First-principles data

Crystal	Space group	Functional	Remark	Result
rutile NbO2	P42/mnm	PBEsol	-	unit cell volume 70.09 Å³; number of formula units Z 2; volume per atom 11.68 Å³
Fe4Co5	I4/mmm	r2SCAN	-	volume of the conventional unit cell 204.5 Å³; number of formula units Z 2
BaCdOS	No. 186	PBEsol	-	unit cell volume (Z = 2) 186.6 Å³
Al5P2Sb3	No. 160	GAM	-	volume of the conventional unit cell (hexagonal axes) 790.7 Å³; number of formula units Z 3; volume per atom 26.36 Å³
ZrO2	P42/nmc	PBEsol	-	cell volume V 66.55 Å³; number of formula units Z 2
copper indium tungsten oxide (CuInW2O8)	No. 15	HSE06	-	conventional cell volume 568.1 Å³; number of atoms in the cell 48
Rb2In4IClBr4	No. 65	PBEsol	-	unit cell volume 885.2 Å³; number of formula units Z 2
magnesium cadmium telluride (MgCd2Te3)	No. 156	PBEsol	-	volume of the unit cell (Z = 2) 408.0 Å³; volume per atom 34.00 Å³
Fr4Na4Te3Se	No. 107	PBEsol	-	unit-cell volume 924.8 Å³; number of atoms in the cell 24; volume per atom 38.53 Å³
wadsleyite (dimagnesium silicate)	-	r2SCAN	-	unit cell volume 537.6 Å³; number of formula units Z 8
CsSnBrCl2	No. 14	r2SCAN+rVV10	-	unit cell volume 691.8 Å³; number of formula units Z 4
MgSnPAs	No. 9	PBEsol	-	unit-cell volume (Z = 4) 418.2 Å³
SrGe2VO6	No. 15	r2SCAN+U	-	cell volume (40 atoms) 512.4 Å³
hafnium titanium rhodium silicide (Hf3TiRh4Si4)	No. 6	r2SCAN	-	unit-cell volume 183.8 Å³; number of atoms in the cell 12
BaUSi2O8	No. 63	r2SCAN	-	cell volume V (Z = 4) 715.7 Å³
BaMn2O6	P4/mmm	r2SCAN	-	unit cell volume 109.4 Å³; number of formula units Z 1
potassium gold oxide (K3AuO2)	No. 72	HSE06	-	unit cell volume 502.7 Å³; number of atoms in the cell 24
intermetallic Fe9AlGa2	No. 164	HSE06	-	unit cell volume 155.7 Å³; number of atoms in the cell 12; volume per atom 12.97 Å³
lanthanum ruthenium germanide (LaRuGe3)	No. 107	r2SCAN+rVV10	-	cell volume V (Z = 2) 198.4 Å³
2H delafossite AuAlO2	-	optB88-vdW	-	unit-cell volume 91.51 Å³; number of atoms in the cell 8
intermetallic CoIr3	No. 139	LDA	doubtful	unit cell volume 103.1 Å³; number of formula units Z 2; volume per atom 12.89 Å³
intermetallic ErNi3Ga2	No. 189	PBE	-	cell volume V (18 atoms) 268.6 Å³
AgPN2	No. 122	optB88-vdW	-	volume of the conventional unit cell 180.9 Å³; number of formula units Z 4
intermetallic Pd2Au5Ag2	No. 12	PET-OMAD-S (machine-learned potential)	-	cell volume 292.7 Å³; number of atoms in the cell 18; volume per atom 16.26 Å³
beta-tellurium(IV) oxide	-	r2SCAN+D3(BJ)	-	volume of the unit cell (24 atoms) 364.6 Å³
CrVO4	Imma	r2SCAN+U	-	unit-cell volume 242.9 Å³; number of formula units Z 4
Pb2SnSTe2	No. 44	PBE0	-	conventional cell volume (Z = 2) 373.9 Å³
LuHO2	No. 11	MACE-MPA-0 (machine-learned potential)	-	conventional cell volume 83.06 Å³; number of atoms in the cell 8
barium gold selenide (BaAu2Se2)	No. 92	r2SCAN+rVV10	-	cell volume V (Z = 4) 575.8 Å³
Li2CO3	C2/m	PBE+D3	-	unit cell volume 212.5 Å³; number of formula units Z 4
SrLaPt2	Amm2	r2SCAN	-	volume of the conventional unit cell 205.4 Å³; number of atoms in the cell 8
ZnHfCl6	P-31c	r2SCAN+rVV10	-	volume of the unit cell (Z = 2) 392.8 Å³